{"formula": "Cs2LiAlF6", "sg": "P4/mmm", "xc": "HSE", "calculated direct gap E_g^dir [eV]": 8.96}
{"formula": "MoTaNbC3", "sg": "I4mm", "xc": "MACE-MPA-0 (machine-learned potential)", "bulk elastic modulus [GPa]": 348}
{"formula": "EuCo2Si2", "sg": "I4/mmm", "xc": "GGA-PBE", "bulk elastic modulus [GPa]": 112}
{"formula": "HfFe4Si2", "sg": "Pnnm", "xc": "r²SCAN", "ρ_calc [g/cm³]": 8.37, "crystal binding energy relative to isolated atoms [eV/atom]": 5.28, "N(E_F) [per eV per atom]": 0.42}
{"formula": "CsPbClF2", "sg": "P4mm", "xc": "r2SCAN+rVV10", "min ω_opt(Γ) [cm⁻¹]": 58, "highest Γ-point phonon frequency including LO–TO splitting [cm⁻¹]": 307, "average frequency ω_avg of the polar lattice vibrations [cm⁻¹]": 103}
{"formula": "Ca3VN3", "sg": "Cmcm", "xc": "r2SCAN+rVV10", "net magnetization [μ_B/atom]": 0.00}
{"formula": "MoWSi4", "sg": "Cmmm", "xc": "GGA-PBEsol", "remark": "doubtful", "density of states within about 0.2 eV of the Fermi energy [states/eV per atom]": 0.084}
{"formula": "Sr3CaO4", "sg": "Pm-3m", "xc": "DFT-LDA", "V/N [Å³/atom]": 15.6}
{"formula": "PbAl2Te4", "sg": "I422", "xc": "r2SCAN+rVV10", "net magnetization [μ_B/atom]": 0.00}
{"formula": "SnBi", "sg": "I-4m2", "case": "+3.6% biaxial strain in the (100) plane", "xc": "r²SCAN", "remark": "without LO-TO splitting", "highest-frequency Γ mode without LO–TO splitting [cm⁻¹]": 82}
{"formula": "Si6HBr", "sg": "R3m", "xc": "optB86b-vdW", "net magnetization [μ_B/atom]": 0.00}
{"formula": "SrAu3Ge", "sg": "P4/nmm", "xc": "r2SCAN, from the optical spectrum", "free-carrier plasma frequency ω_p [eV]": 5.20}
{"formula": "TaNbO2S2", "sg": "Cm", "xc": "GGA-PBE", "calculated band gap [eV]": 0.00}
{"formula": "MnRhAl2", "sg": "P4/mmm", "xc": "phonons alone in PBEsol, with the spins held in order, at 300 K", "electron MFP for e-ph scattering ℓ_e-ph(300 K) [nm]": 48.4, "resistivity due to electron-phonon scattering at 300 K [μΩ cm]": 9.65}
{"formula": "thallium monotelluride", "sg": "I4/mcm", "xc": "r²SCAN", "formation energy per atom [eV/atom]": -0.27}
{"formula": "thallium fluorosilicate", "sg": "Fm-3m", "xc": "r²SCAN", "bulk elastic modulus [GPa]": 26}
{"formula": "beryllium diboride", "sg": "P63mc", "xc": "r²SCAN", "formation energy per atom [eV/atom]": -0.05, "measured": "BeB2 (phase not stated): formation enthalpy -15.5 kcal/mol (298 K)"}
{"formula": "Ag4BrI3", "sg": "P3m1", "case": "tellurium replacing iodine (Te(I)) (site 1 of 3), 1 in 12", "xc": "r²SCAN", "remark": "doubtful: the moment doesn't fit the electron count, so bands are partly filled on this k-mesh", "calculated max. energy gap near E_F [eV]": 1.292, "calculated electronic gap between occupied and empty levels [eV]": 0.000}
{"formula": "HfWCN", "sg": "P3m1", "xc": "GGA-PBEsol", "elastic stiffness constant C13 [GPa]": 120.9, "elastic stiffness constant C33 [GPa]": 789.8, "elastic stiffness constant C44 [GPa]": 165.1, "free-carrier plasma energy averaged over all directions [eV]": 3.668, "Drude ħω_p (ab-plane component) [eV]": 4.387, "free-carrier plasma energy in the c direction [eV]": 1.363}
{"formula": "ScFeRhGe", "sg": "F-43m", "xc": "r²SCAN", "ρ_calc [g/cm³]": 7.90, "energy relative to competing phases [meV/atom]": 293, "crystal binding energy relative to isolated atoms [eV/atom]": 5.00, "N(E_F) [per eV per atom]": 0.36}
{"formula": "KPbAs", "sg": "P63/mmc", "xc": "PET-OMAD-S (machine-learned potential)", "remark": "doubtful: the cell is unstable against strain in DFT", "elastic stiffness constant C11 [GPa]": 26.92, "elastic stiffness constant C12 [GPa]": 51.62, "elastic stiffness constant C13 [GPa]": 5.60, "elastic stiffness constant C33 [GPa]": 15.87, "elastic stiffness constant C44 [GPa]": 6.02}
{"formula": "hexagonal tantalum diboride", "xc": "LDA (VWN)", "calculated band gap [eV]": 0.00, "measured": "band gap 0 eV (metallic, no gap)"}
{"formula": "tantalum diarsenide", "sg": "C2/m", "xc": "DFT-LDA", "V/N [Å³/atom]": 17.4}
{"formula": "Nb5Cu4Si4", "sg": "I4/m", "xc": "r²SCAN", "net magnetization [μ_B/atom]": 0.00}